Simulation summary

La5Mg4Zn (P4/mmm, No. 123) / r2SCAN / per-atom electron population of the occupied La(5d) states: 2.7 / La 5d-band center vs. E_F (occupied states): -1.15 eV / per-atom electron population of the occupied La(4f) states: 0.1 / La 4f-band center vs. E_F (occupied states): -0.67 eV / per-atom electron population of the occupied Zn(3d) states: 9.9 / Zn 3d-band center vs. E_F (occupied states): -7.09 eV
AgCrO7P2 (P21/c, No. 14) / r2SCAN+U / per-atom electron population of the occupied O(2p) states: 5.0 / occupied O 2p band center relative to the valence band maximum: -4.04 eV
Ga3PtSn2Y3 (P-62m, No. 189) / r2SCAN / per-atom electron population of the occupied Y(4d) states: 2.1 / Y 4d-band center vs. E_F (occupied states): -2.73 eV / per-atom electron population of the occupied Pt(5d) states: 8.9 / Pt 5d-band center vs. E_F (occupied states): -4.15 eV / per-atom electron population of the occupied Ga(4s) states: 1.1 / Ga 4s-band center vs. E_F (occupied states): -6.88 eV
Ba3N6PuTh2 (C2/m, No. 12) / r2SCAN / per-atom electron population of the occupied Pu(6d) states: 1.7 / Pu 6d-band center vs. E_F (occupied states): -2.28 eV / per-atom electron population of the occupied Pu(5f) states: 4.9 / Pu 5f-band center vs. E_F (occupied states): -1.15 eV / per-atom electron population of the occupied N(2p) states: 4.2 / N 2p-band center vs. E_F (occupied states): -1.82 eV
BiSc6Se3 (P21/m) / r2SCAN / per-atom electron population of the occupied Bi(6s) states: 1.6 / Bi 6s-band center vs. E_F (occupied states): -11.70 eV / per-atom electron population of the occupied Bi(6p) states: 3.9 / Bi 6p-band center vs. E_F (occupied states): -3.24 eV / per-atom electron population of the occupied Sc(3d) states: 2.0 / Sc 3d-band center vs. E_F (occupied states): -1.94 eV
Ca2Ge3PdPt4 (P-4m2, No. 115) / r2SCAN / per-atom electron population of the occupied Pd(4d) states: 9.4 / Pd 4d-band center vs. E_F (occupied states): -2.87 eV / per-atom electron population of the occupied Pt(5d) states: 9.1 / Pt 5d-band center vs. E_F (occupied states): -3.88 eV / per-atom electron population of the occupied Ge(4s) states: 1.6 / Ge 4s-band center vs. E_F (occupied states): -9.30 eV
CaCuP (P63/mmc, No. 194) / r2SCAN / per-atom electron population of the occupied Cu(3d) states: 9.8 / Cu 3d-band center vs. E_F (occupied states): -3.91 eV / per-atom electron population of the occupied P(3p) states: 4.7 / P 3p-band center vs. E_F (occupied states): -3.80 eV